## Pu3GeC (P63/mmc)
r²SCAN results
plutonium site moment: 4.46 Bohr magnetons
germanium site moment: -0.33 Bohr magnetons
carbon site moment: -0.35 Bohr magnetons

## CaTiSn(PO4)3 (R3c, No. 161)
r2SCAN+U results
titanium site moment: 0.71 Bohr magnetons

## Sr2PdPuO6 (R-3, No. 148)
r2SCAN+U results
palladium site moment: 0.10 Bohr magnetons
plutonium site moment: 3.43 Bohr magnetons

## SrIn2UBr8 (P-1, No. 2)
r2SCAN+U results
uranium site moment: 1.97 Bohr magnetons

## MgZn2Cr3O8 (R-3m, No. 166)
r2SCAN+U results
chromium site moment: 2.25 Bohr magnetons

## NaCdZnF6 (P4_2nm, No. 102)
r²SCAN results
cadmium site moment: 0.09 Bohr magnetons
zinc site moment: 0.22 Bohr magnetons

## V3Mn2Ni (P4/mmm)
r²SCAN results
manganese site moment: -2.49 Bohr magnetons
nickel site moment: 0.49 Bohr magnetons

## C18H20MnN4O8 (P-1, No. 2)
r2SCAN+rVV10 results
manganese site moment: 4.15 Bohr magnetons